| Crystal | Symmetry | Functional | Result |
|---|---|---|---|
| Mg3Hg3Se5Te | P3m1 | DFT (r2SCAN) | unit cell volume 348.6 Å³; number of atoms in the cell 12; volume per atom 29.05 Å³ |
| AlI | C2/m | DFT (LDA) | unit cell volume (32 atoms) 959.5 Å³ |
| HfSeH2 | R-3m | r2SCAN+rVV10 | unit cell volume (hexagonal axes, 24 atoms) 305.5 Å³ |
| AgZr2Si | I4/mmm | DFT (r2SCAN) | unit cell volume (8 atoms) 149.9 Å³; volume per atom 18.74 Å³ |
| PdNi7 | Pmmm | SevenNet-0 (machine-learned potential) | unit cell volume 91.27 Å³; number of formula units Z 1 |
| AlLuO3 | I4/mcm | vdW-DF-cx | unit cell volume 198.7 Å³; number of atoms in the cell 20; volume per atom 9.933 Å³ |
| MoW7 | P-4m2 | DFT (PBE) | unit cell volume 130.1 Å³; number of atoms in the cell 8 |
| GaInAu2Ca | P4/nmm | DFT (r2SCAN) | unit cell volume (10 atoms) 221.5 Å³ |
| AlZnY | P-62m | DFT (r2SCAN) | unit cell volume 180.8 Å³; number of formula units Z 3 |
| Sn2SSe | R-3m | MACE-MPA-0 (machine-learned potential) | unit cell volume (hexagonal axes) 317.3 Å³; number of formula units Z 3 |
| WYN3 | R3c | DFT (r2SCAN) | unit cell volume (hexagonal axes) 367.8 Å³; number of atoms in the cell 30 |
| As2Te2S | C2 | rev-vdW-DF2 | unit cell volume (Z = 4) 558.4 Å³; volume per atom 27.92 Å³ |
| Li3Na4Se | P4/nmm | DFT (r2SCAN) | unit cell volume 469.4 Å³; number of formula units Z 2; volume per atom 29.34 Å³ |
| Cd6SSe4Te | P3m1 | DFT (PBEsol) | unit cell volume 341.9 Å³; number of atoms in the cell 12 |
| LuY2F3Br6 | C2/m | SevenNet-l3i5+D3(BJ) (machine-learned potential) | unit cell volume (24 atoms) 665.4 Å³; volume per atom 27.73 Å³ |
| Ba6CaAu | I4/mmm | PET-MAD-S 1.6 (machine-learned potential) | unit cell volume 807.5 Å³; number of formula units Z 2; volume per atom 50.47 Å³ |